## Sr4CoMn2O9 [P1]
r2SCAN+U results
cell volume V: 620.2 Å³
number of formula units Z: 3

## rhombohedral C4 Ru3 W1 [R3m, No. 160]
r2SCAN+D3(BJ) results
cell volume V (hexagonal axes, 24 atoms): 278.1 Å³

## trigonal Cs1 F6 K1 Zr1 [P312, No. 149]
r2SCAN+D3(BJ) results
cell volume V (9 atoms): 203.0 Å³
volume per atom: 22.56 Å³

## orthorhombic Co2 N3 Sc1 Sr2 [Cmcm, No. 63]
r2SCAN meta-GGA results
cell volume V: 538.6 Å³
number of atoms in the cell: 32

## rhombohedral Cu2 La1 Lu1 O6 [R32, No. 155]
DFT (PBEsol) results
cell volume V (hexagonal axes, Z = 3): 325.8 Å³

## monoclinic Ca2 Li1 N4 Re1 [P2₁/m, No. 11]
r2SCAN meta-GGA results
cell volume V (16 atoms): 212.2 Å³

## rhombohedral Co1 Hf2 Mn3 [R3̄m, No. 166]
r2SCAN meta-GGA results
cell volume V (hexagonal axes, 18 atoms): 276.3 Å³

## RhPtNiAl3 [P4mm]
DFT (PBEsol) results
cell volume V (Z = 1): 78.45 Å³
volume per atom: 13.07 Å³

## rhombohedral As1 Sb1 Se1 Te2 [R3m, No. 160]
PET-MAD-S 1.6+D3(BJ) (machine-learned potential) results
cell volume V (hexagonal axes, 15 atoms): 430.3 Å³

## Mn3Co [P63/mmc]
HSE06 hybrid DFT results
remark: doubtful: a missing or small moment may come from starting with too little spin, or none
cell volume V: 79.94 Å³
number of atoms in the cell: 8
volume per atom: 9.992 Å³

## cubic Al8 Ir1 Rh7 [Pm3̄m, No. 221]
r2SCAN meta-GGA results
cell volume V (Z = 1): 211.7 Å³

## Ti5Co [P4/mmm]
r2SCAN+rVV10 results
cell volume V: 94.51 Å³
number of formula units Z: 1